First-principles data

Within r2SCAN+U, CsNa2Fe3P4O14Cl (C2/c) is found to have a ΔE_hull of 0.0 meV per atom and a mass per unit volume of 3.66 g/cm3.
Pt5Rh2Ni5 (C2/m) was studied in DFT (r2SCAN), where its d(log moment)/d(log volume) equals 1.09 and its inverse volume compressibility equals 234 GPa.
Nb4Ru5Pt (C2/m) was studied in DFT (r2SCAN), where its 11 component of the elastic stiffness tensor in Voigt notation equals 386 GPa, its 12 component of the elastic stiffness tensor in Voigt notation equals 198 GPa, its 13 component of the elastic stiffness tensor in Voigt notation equals 176 GPa, its 22 component of the elastic stiffness tensor in Voigt notation equals 360 GPa, its 23 component of the elastic stiffness tensor in Voigt notation equals 211 GPa and its 33 component of the elastic stiffness tensor in Voigt notation equals 389 GPa.
Within hybrid DFT (HSE06), a cobalt dopant on an aluminum site (Co_Al) in amorphous Zr18.18Al18.18O63.64 (at.%) (remark: this method failed its lab check; a learned potential made the glass) is found to have a standard deviation of the thermodynamic transition level ε(+1/0) with respect to the VBM, over sites of 0.32 eV, a standard deviation of the thermodynamic transition level ε(0/-1) with respect to the VBM, over sites of 0.32 eV and a standard deviation of the thermodynamic transition level ε(-1/-2) with respect to the VBM, over sites of 0.18 eV.
Within r2SCAN+U, Mo2FeNaO8 (C2/c) is found to have a shortest Mo–O distance of 1.72 Å, a shortest Fe–O distance of 1.98 Å and a shortest Na–O distance of 2.38 Å.
Within r2SCAN+D3(BJ), TiSe3 (Cmcm) is found to have a mass per unit volume of 5.404 g/cm3, an average distance from each atom to its closest neighbor of 2.453 Å, a unit-cell parameter a of 5.312 Å, a lattice constant b of 18.56 Å, a unit cell dimension c of 3.550 Å and a Se-site bond distance averaged over the first neighbor shell of 2.578 Å.
Within DFT (r2SCAN), CuAsS2 (Pna21) is found to have a Vzz at the Cu nucleus of 0.98 ×10²¹ V/m², a ηQ(Cu) of 0.35, a magnitude of the Cu quadrupole coupling constant of 5.23 MHz, a frequency of the uppermost Cu NQR line of 2.67 MHz, a Vzz at the As nucleus of -18.9 ×10²¹ V/m² and a ηQ(As) of 0.38.
Sn2Ba5Te2 (Cmce) was studied in r2SCAN+rVV10, where its b-axis electron effective mass equals 0.92 mₑ, its electron effective mass along the c axis equals 1.3 mₑ and its electron effective mass along a equals 2.7 mₑ.
Within r2SCAN with spin–orbit coupling, In4RhCoSr2 (Amm2) is found to have a spin magnetization of 0.08 T.
Within PBE0, the boron-nitrogen pair (B_N–N_B) in hexagonal BN is found to have a charge-state transition level (+1/0) referenced to the VBM of 0.81 eV and a charge-state transition level (0/−2) referenced to the VBM of 3.46 eV.
Within r2SCAN+rVV10, C4H4Li2O6 (C222_1) is found to have a ΔE_hull of 134 meV per atom, an energy of cohesion of 4.95 eV/atom and a mass per unit volume of 1.81 g/cm3.
Mg3Fe3(PO4)4 (P1) was studied in r2SCAN+U, where its ΔE_hull equals 7 meV per atom and its mass per unit volume equals 3.17 g/cm3.